Cs2NpO2Se2 (#12)
functional: r2SCAN+rVV10
effective mass of electrons along the crystallographic b axis: 1.4 mₑ
c-axis electron effective mass: 7.7 mₑ

MnBr2·4H2O (#14)
functional: r2SCAN+U+rVV10
electron effective mass at 14° from c*: 0.36 mₑ
effective mass of electrons in the plane perpendicular to that direction: 0.39 mₑ

MgFeGeO4 (#74)
functional: r2SCAN+U
effective mass of electrons along the crystallographic a axis: 0.39 mₑ
c-axis electron effective mass: 0.41 mₑ
effective mass of electrons along the crystallographic b axis: 0.42 mₑ

Li2CaThTe4 (#10)
functional: r2SCAN+rVV10
effective mass of electrons along the crystallographic b axis: 0.41 mₑ
electron effective mass along [101]: 0.42 mₑ
electron mass 2° off the [10−1] direction: 3.4 mₑ

CaGe2O5 (P-1)
functional: DFT-r2SCAN
electron effective mass at 34° from the b axis: 0.35 mₑ
electron effective mass at 35° from c*: 0.36 mₑ
conduction-band effective mass 16° off the bc-plane normal: 0.40 mₑ

RbLu2CuSe3S (#63)
functional: DFT-r2SCAN
effective mass of electrons along the crystallographic a axis: 0.26 mₑ
effective mass of electrons along the crystallographic b axis: 0.98 mₑ
c-axis electron effective mass: 1.7 mₑ

CaHf(AsO4)2 (I-4m2)
functional: DFT-r2SCAN
electron eff. mass (ab plane): 0.46 mₑ
c-axis electron effective mass: 0.50 mₑ

Sr2(Se2O5)(SeO3) (#2)
functional: DFT-r2SCAN
electron mass 7° off the [101] direction: 1.1 mₑ
electron mass 22° off the [10−1] direction: 8.2 mₑ
electron effective mass at 9° from the b axis: 21 mₑ

CuInSeS (#9)
functional: DFT-r2SCAN
effective mass of electrons at an angle of 14° to the crystallographic a axis: 0.076 mₑ
effective mass of electrons along the crystallographic b axis: 0.078 mₑ
electron effective mass at 14° from c*: 0.083 mₑ

silicon(IV) oxide (SiO2) (#15)
functional: DFT-r2SCAN
electron mass 4° off the [10−1] direction: 0.54 mₑ
effective mass of electrons in the plane perpendicular to that direction: 0.55 mₑ

Rb2XeF8 (Imm2)
functional: DFT-r2SCAN
effective mass of electrons along the crystallographic a axis: 2.2 mₑ
effective mass of electrons along the crystallographic b axis: 11 mₑ

CuPdP2O7 (C2)
functional: DFT-r2SCAN
electron effective mass at 24° from c*: 2.8 mₑ
effective mass of electrons along the crystallographic b axis: 5.2 mₑ

SrBeUN3 (#11)
functional: DFT-r2SCAN
electron mass 4° off the [101] direction: 3.3 mₑ
effective mass of electrons along the crystallographic b axis: 5.4 mₑ
electron mass 6° off the [10−1] direction: 11 mₑ

Tl2TiGe3O9 (#176)
functional: DFT-r2SCAN
electron eff. mass (ab plane): 2.1 mₑ
c-axis electron effective mass: 0.60 mₑ

K2CoCl2F2 (C2/m)
functional: r2SCAN+U
effective mass of electrons along the crystallographic b axis: 21 mₑ

BiNiO3 (P21/m)
functional: r2SCAN+U
me* (7° from [001]): 1.7 mₑ
conduction-band effective mass 7° off the bc-plane normal: 3.3 mₑ
effective mass of electrons along the crystallographic b axis: 5.9 mₑ